* Sr3Ga2N4 (space group C2/c, No. 15), p-type carriers: r²SCAN with spin–orbit coupling thermoelectric power at room temperature and a carrier density of 1e+18 cm⁻³ 535 μV K⁻¹, thermoelectric power at room temperature and a carrier density of 1e+19 cm⁻³ 339 μV K⁻¹, thermoelectric power at room temperature and a carrier density of 1e+20 cm⁻³ 163 μV K⁻¹, thermoelectric power at room temperature and a carrier density of 1e+21 cm⁻³ 47 μV K⁻¹
* BaSr5O6 (space group C2/m, No. 12): hybrid DFT (HSE06) calculated band-gap energy 4.44 eV